Simulation summary

## Y₄AgTe₃ (Cmmm)
r²SCAN+rVV10 results
number of 5p electrons per tellurium atom in filled states: 4.5
centroid of the occupied Te 5p PDOS (EF = 0): -4.22 eV

## S (P2₁2₁2₁)
r²SCAN+rVV10 results
number of 3p electrons per sulfur atom in filled states: 4.1
normalized first moment of the occupied S 3p projected density of states about the VBM: -3.78 eV

## ordered Cs₀.₅K₀.₂₅Na₀.₂₅H (P2/m)
r²SCAN results
electron effective mass m*: 0.51 m0

## hexagonal NbSe₂(0001)/monoclinic Ta₂O₅(111) interface
r²SCAN+rVV10 results
remark: this method failed a lab check: work of separation
work of separation: 0.39 J/m²